First-principles data

- As2Cd2Ra (space group P-3m1, #164): r2SCAN+rVV10 energy given off on taking up O2 5.81 eV per molecule, mass that the first step takes up as O2 7.1 %
- CdIn2S4 (space group I-4, #82): r2SCAN+rVV10 (remark: the crystal is unstable) energy given off on taking up O2 4.02 eV per molecule
- LaPdSi3 (space group I4mm, #107), species: O2: r2SCAN energy given off on taking up O2 9.73 eV per molecule, mass that the first step takes up as O2 4.0 %
- Ga3Pd5 (space group Cmmm, #65), species: O2: r2SCAN energy given off on taking up O2 6.04 eV per molecule, mass that the first step takes up as O2 1.6 %
- KRh2P2 (space group I4/mmm), species: O2: r2SCAN energy given off on taking up O2 7.62 eV per molecule, mass that the first step takes up as O2 7.0 %
- AgInS4Zn2 (space group Pc, #7), species: O2, start: crystal: r2SCAN energy given off on taking up O2 3.86 eV per molecule, mass that the first step takes up as O2 19.9 %
- Na3S2Se2Ta (space group Fmm2, #42): r2SCAN+rVV10 (remark: the crystal is unstable) energy given off on taking up O2 6.47 eV per molecule
- chalcopyrite As2CdGe (space group I-42d, #122): r2SCAN energy given off on taking up O2 5.30 eV per molecule, mass that the first step takes up as O2 9.6 %
- RhAsTe (space group P213): r2SCAN+rVV10 energy given off on taking up O2 3.25 eV per molecule, mass that the first step takes up as O2 5.9 %
- CsLaTe4 (space group P4/nbm, #125): r2SCAN+rVV10 energy given off on taking up O2 7.07 eV per molecule, mass that the first step takes up as O2 1.2 %
- CsCu3Se2 (space group R-3m, #166): r2SCAN (remark: the crystal is unstable) energy given off on taking up O2 3.32 eV per molecule
- cubic ZnIn2S4 (space group Fd-3m): r2SCAN energy given off on taking up O2 3.88 eV per molecule, mass that the first step takes up as O2 45.4 %
- GeInTe3 (space group P-31m, #162): r2SCAN+rVV10 energy given off on taking up O2 5.46 eV per molecule, mass that the first step takes up as O2 5.6 %